Task: estimate the r²SCAN+rVV10 result for P-3m1 SrMg<sub>2</sub>Bi<sub>2</sub>(0001) on a P-4m2 InGaAs<sub>2</sub>(100) [zincblende (110)] substrate.
Answer: interface separation energy 0.773 J m-2, shortest interfacial contact distance 2.56 Å and interface dipole (ID) -0.866 eV

Q: What does HSE06 give for a Zn dopant on an In site complexed with an In vacancy (Zn<sub>In</sub>–V<sub>In</sub>) in cubic In<sub>2</sub>O<sub>3</sub> (remark: Zn_In–v_In(-4) may not be converged)?
A: The total magnetic moment in charge state -4 is 0 Bohr magnetons.

Task: estimate the r2SCAN result for abhurite (Sn<sub>21</sub>O<sub>6</sub>(OH)<sub>14</sub>Cl<sub>16</sub>).
Answer: ρ<sub>calc</sub> 4.34 g/cm3
Measurements on it find a density of 4.42 g/cm³.

Q: What does r²SCAN+rVV10 give for OsAs4 [P21/c]?
A: The ΔE<sub>f</sub> is -0.1 eV atom⁻¹.

Task: estimate the r²SCANh result for KTlPb2Cl6 [R3].
Answer: calculated band gap 4.1 eV

Task: estimate the HSE06 result for Pd2AuF6 [C2/m].
Answer: magnitude of the largest Au magnetic moment within atomic spheres 0.59 Bohr magnetons

Task: estimate the r²SCAN+U result for CrAmTeO6 [P-31c].
Answer: Cr spin moment magnitude (with SOC) 2.42 Bohr magnetons and Am spin moment magnitude (with SOC) 5.32 Bohr magnetons

Q: What does PBEsol give for a (1 1 0)-oriented PdNi<sub>2</sub>Sn<sub>4</sub> surface [C2/m, monoclinic] (7.8-Å-thick slab)?
A: The calculated band gap is 0.0 eV.

Task: estimate the r2SCAN result for CaRu<sub>2</sub>C<sub>2</sub> [Fddd, orthorhombic].
Answer: magnitude of the Ru quadrupole coupling constant 66.8 MHz, position of the highest-frequency peak in the ruthenium NQR spectrum 20.0 MHz, V<sub>zz</sub> at the C nucleus -2.00 ×10²¹ V/m² and asymmetry parameter η of the C EFG tensor 0.67

Task: estimate the r2SCAN result for ZrAsO<sub>4</sub> [Cm, monoclinic] (temp. 300 K).
Answer: median v<sub>g</sub> (heat carriers, lowest-κ direction) 1.6 km s⁻¹ and median phonon lifetime (heat-carrying modes, minimum-κ direction) 10 ps

Task: estimate the r2SCAN result for Ta<sub>4</sub>AuC<sub>2</sub>S [P-6m2, hexagonal].
Answer: G-modulus 112 GPa, E-modulus 288 GPa, Poisson ratio (ν) 0.29, ρ<sub>calc</sub> 14.3 g/cm3, bulk modulus 223 GPa and elastic anisotropy (universal index) 0.15

Q: What does r²SCAN+rVV10 give for Y<sub>3</sub>SbAs<sub>2</sub> [Immm, orthorhombic]?
A: The abs. cross section per particle volume (small sphere in water, 400–700 nm) is 12 μm²/μm³ and the abs. cross section per particle volume (small sphere in water, 700–1350 nm) is 4.3 μm²/μm³.